According to r2SCAN-L, a Ga atom occupying a Si lattice site (10-fold site) in Co₂AuSi₄ [R3̄m, no. 166] (on 1 of 16 sublattice sites) (remark: doubtful: it includes the strain energy of another functional's geometry) has a substitution energy of 0.61 eV.
According to LDA, a Br atom occupying a Se lattice site in a sheet of CdPSe₂S (on 1 of 12 sublattice sites) (remark: doubtful) has a substitution energy of -0.11 eV.
According to PET-MAD-S 1.6 (machine-learned potential), a Pb atom occupying a Ga lattice site in Rh₂Ga₂Ge [P3̄m1, no. 164] (on 1 of 12 sublattice sites) has a substitution energy of 1.11 eV.
At the PET-MAD-S 1.6 (machine-learned potential) level, a Se atom occupying a S lattice site (site 1 of 2) in Y₄CS₃ [I4/mmm, no. 139] (on 1 of 12 sublattice sites) shows a substitution energy of 0.67 eV.